iridium germanide (IrGe<sub>2</sub>) (space group Fm-3m) | r2SCAN+rVV10 | signed spin polarisation of the current (majority +, minority −): 0.00 % | root-mean-square Fermi speed ⟨v_F²⟩^(1/2): 8.41 10⁵ m/s | min. plasma freq. over all directions: 6.37 eV | bulk resistivity times mean free path, ρ<sub>0λ</sub>: 10.6 10⁻¹⁶ Ω m² | resistivity–mean free path product along the most favorable axis: 10.6 10⁻¹⁶ Ω m² | highest ρλ among the transport axes: 10.6 10⁻¹⁶ Ω m²
magnesium gallium nitride (MgGa<sub>5</sub>N<sub>6</sub>) (space group P31m) | r²SCAN | signed spin polarisation of the current (majority +, minority −): 0.00 % | min. plasma freq. over all directions: 2.10 eV | largest principal value of the plasma frequency tensor: 2.26 eV | bulk resistivity times mean free path, ρ<sub>0λ</sub>: 25.6 10⁻¹⁶ Ω m² | resistivity–mean free path product along the most favorable axis: 23.7 10⁻¹⁶ Ω m² | highest ρλ among the transport axes: 30.1 10⁻¹⁶ Ω m²
Lu5Ir3 (space group P63/mcm) | r²SCAN | signed spin polarisation of the current (majority +, minority −): 0.00 % | min. plasma freq. over all directions: 2.50 eV | largest principal value of the plasma frequency tensor: 2.52 eV | bulk resistivity times mean free path, ρ<sub>0λ</sub>: 29.5 10⁻¹⁶ Ω m² | resistivity–mean free path product along the most favorable axis: 28.1 10⁻¹⁶ Ω m² | highest ρλ among the transport axes: 30.2 10⁻¹⁶ Ω m²
Ba2BiCdO6 (space group I4/m) | r²SCAN | signed spin polarisation of the current (majority +, minority −): 0.00 % | min. plasma freq. over all directions: 2.51 eV | largest principal value of the plasma frequency tensor: 2.55 eV | bulk resistivity times mean free path, ρ<sub>0λ</sub>: 25.1 10⁻¹⁶ Ω m² | resistivity–mean free path product along the most favorable axis: 25.0 10⁻¹⁶ Ω m² | highest ρλ among the transport axes: 25.5 10⁻¹⁶ Ω m²
HgNbS2 (space group P63/mmc) | r²SCAN | signed spin polarisation of the current (majority +, minority −): 0.00 % | min. plasma freq. over all directions: 0.83 eV | largest principal value of the plasma frequency tensor: 3.78 eV | bulk resistivity times mean free path, ρ<sub>0λ</sub>: 18.9 10⁻¹⁶ Ω m² | resistivity–mean free path product along the most favorable axis: 12.9 10⁻¹⁶ Ω m² | highest ρλ among the transport axes: 252.2 10⁻¹⁶ Ω m²
Co<sub>4</sub>Ni<sub>5</sub>Al intermetallic (space group Cmmm) | r²SCAN | signed spin polarisation of the current (majority +, minority −): 58 % | min. plasma freq. over all directions: 4.20 eV | largest principal value of the plasma frequency tensor: 5.12 eV | bulk resistivity times mean free path, ρ<sub>0λ</sub>: 10.8 10⁻¹⁶ Ω m² | resistivity–mean free path product along the most favorable axis: 9.0 10⁻¹⁶ Ω m² | highest ρλ among the transport axes: 16.9 10⁻¹⁶ Ω m²
indium sulfide (In<sub>3</sub>S<sub>4</sub>) (space group Fd-3m) | r2SCAN+rVV10 | signed spin polarisation of the current (majority +, minority −): 0.00 % | root-mean-square Fermi speed ⟨v_F²⟩^(1/2): 6.24 10⁵ m/s | min. plasma freq. over all directions: 3.64 eV | bulk resistivity times mean free path, ρ<sub>0λ</sub>: 23.4 10⁻¹⁶ Ω m² | resistivity–mean free path product along the most favorable axis: 23.4 10⁻¹⁶ Ω m² | highest ρλ among the transport axes: 23.4 10⁻¹⁶ Ω m²
Au<sub>4</sub>Cd<sub>3</sub>Zn intermetallic (space group Im-3m) | r²SCAN | signed spin polarisation of the current (majority +, minority −): 0.00 % | min. plasma freq. over all directions: 8.75 eV | largest principal value of the plasma frequency tensor: 8.75 eV | bulk resistivity times mean free path, ρ<sub>0λ</sub>: 9.7 10⁻¹⁶ Ω m² | resistivity–mean free path product along the most favorable axis: 9.7 10⁻¹⁶ Ω m² | highest ρλ among the transport axes: 9.7 10⁻¹⁶ Ω m²
Zr2RhCu (space group P21/m) | r2SCAN+rVV10 | signed spin polarisation of the current (majority +, minority −): 0.00 % | root-mean-square Fermi speed ⟨v_F²⟩^(1/2): 3.32 10⁵ m/s | min. plasma freq. over all directions: 2.83 eV | bulk resistivity times mean free path, ρ<sub>0λ</sub>: 20.0 10⁻¹⁶ Ω m² | resistivity–mean free path product along the most favorable axis: 17.9 10⁻¹⁶ Ω m² | highest ρλ among the transport axes: 21.9 10⁻¹⁶ Ω m²
Sc<sub>7</sub>Ni<sub>2</sub>Ga intermetallic (space group P4<sub>2</sub>/nmc) | r²SCAN | signed spin polarisation of the current (majority +, minority −): 0.00 %